Calculated properties

When Ca2YW2O8(AsO4) in I4_1/a, #88 is calculated with r²SCAN+rVV10, the unit cell volume is 887.0 Å³ and the number of atoms in the cell is 72.
We ran GGA-PBEsol on RuWCrN3 in P3m1, #156 and found that its unit cell volume is 56.44 Å³ and its number of formula units Z is 1.
We ran r²SCAN on Nb3Ta2Mo2 in R-3m, #166 and found that its unit cell volume (hexagonal axes, 21 atoms) is 361.4 Å³.
When MoIr2Zn in Cmmm, #65 is calculated with GGA-PBEsol, the unit cell volume is 112.3 Å³ and the number of formula units Z is 2.
We ran r²SCAN on Mg2VMoO6 in P2_1/c, #14 and found that its unit cell volume (20 atoms) is 201.4 Å³.
We ran r²SCAN on NiO2 (nickel dioxide) in C2/m, #12 and found that its unit cell volume (30 atoms) is 273.9 Å³.
When Sn2Cd4Se3Te3 in Cm, #8 is calculated with PET-OMat-S (machine-learned potential), the unit cell volume is 825.5 Å³ and the number of formula units Z is 2.
When Li7BiS2 in Pnma, #62 is calculated with r²SCAN+rVV10, the unit cell volume is 672.4 Å³ and the number of atoms in the cell is 40.